HSE06 with spin–orbit coupling gives conduction electrons in monoclinic Al1 Cu2 Ga1 S2 Se2 (C2, #5) a 300 K Seebeck coefficient when doped to 1e+18 carriers per cubic centimeter of -283 uV/K, a 300 K Seebeck coefficient when doped to 1e+19 carriers per cubic centimeter of -114 uV/K and a 300 K Seebeck coefficient when doped to 1e+20 carriers per cubic centimeter of -31 uV/K.

r²SCAN+rVV10 predicts that Pm-3m MgPd(110) on R-3m KPrO2(10-14) has a shortest nearest-neighbour distance across the interface of 2.01 Å and a dipole-induced potential shift at the interface of 2.22 eV.

r²SCAN+rVV10 gives monoclinic Na1 Rb1 S4 W1 (P21/m, #11) a hole mass along the b-axis of 0.65 m_0, a hole effective mass at 5 degrees from the direction perpendicular to the bc plane of 4.1 m_0 and a hole effective mass at 5° from the c axis of 14 m_0.

r²SCAN+rVV10 gives the TbZn(110)/RbSmO2(10-14) interface a shortest nearest-neighbour distance across the interface of 2.21 Å and a dipole-induced potential shift at the interface of 3.42 eV.

PET-MAD-S 1.6 (machine-learned potential) gives monoclinic Ca3 Ga4 Si2 (C2/m, #12) a compression modulus of 59 GPa.

DFT-PBEsol predicts that orthorhombic Ca3 Pb1 S4 (Cmmm, #65) has a direction-averaged hole mass mh (harmonic mean) of 0.646 m_0.

DFT-r2SCAN gives Gd5As2O10I (C2/m) (at 300 K) a third- to second-order force ratio F3/F2 in percent at classical thermal displacements of 15, a four-phonon percentage of the total scattering rate of heat-carrying phonons of 9 and a Wigner coherence term as a percentage of total κL of 15.

DFT-r2SCAN predicts that orthorhombic N8 Nb1 Ti15 (Imm2, #44) has a volumetric mass density of 5.17 g/cm³, an energy relative to competing phases of 13 meV per atom, a cohesive energy of 6.22 eV per atom and a density of states at the Fermi level of 0.44 per eV per atom.

DFT-r2SCAN gives orthorhombic N3 Ni1 Th4 (Cmcm, #63) a formation energy from the elements of -1.36 eV per atom.

DFT-r2SCAN predicts that monoclinic Ir1 P4 (P21/c, #14) has a ⟨q_Bader⟩(Ir) of -0.10 e and a ⟨q_Bader⟩(P) of 0.03 e.

r²SCAN+U gives cubic Co1 F3 Rb1 (Pm-3m, #221) (remark: the highest of several; with HSE06's ε∞) a LO(Γ) frequency of 477 cm-1.

optPBE-vdW gives cubic Si1 Zr1 (Fm-3m, #225) a DOS within ~0.2 eV of EF of 0.251 states/eV per atom, an average Fermi velocity of 4.364 10⁵ m/s and an energy relative to the Cmcm phase of 184.8 meV per atom.

DFT-HSE06 gives ordered Hf0.5Zr0.5O2 (Pmma, #51) a calculated energy band gap of 5.66 eV.

HSE06 with spin–orbit coupling predicts that conduction electrons in chalcopyrite-type CuPN2 has a 600 K Seebeck coefficient when doped to 1e+18 carriers per cubic centimeter of -463 uV/K, a 600 K Seebeck coefficient when doped to 1e+19 carriers per cubic centimeter of -268 uV/K and a 600 K Seebeck coefficient when doped to 1e+20 carriers per cubic centimeter of -102 uV/K.

DFT-r2SCAN gives the (10-11) surface plane of rhombohedral ordered Hf0.75Ti0.25N (R-3m, #166) (Hf-terminated, with Hf, N and N beneath) a WF of 3.74 eV.

r²SCAN+rVV10 predicts that the Bi2Al4O9(100)/TiS3(10-1) interface has a work of separation (WoS) of 0.164 J m-2, a shortest nearest-neighbour distance across the interface of 3.26 Å and a dipole-induced potential shift at the interface of -0.187 eV.